{"formula": "Co7Ni2", "sg": "P-31m", "case": "dilute Cu solute", "xc": "DFT (r2SCAN)", "heat of solution of Cu [eV]": 0.27, "heat of solution of Cu at saturation [eV]": 0.27, "change of volume by one atom of Cu [Å³]": 1.2, "excess of the heat at saturation over that from the element [eV]": 0.00}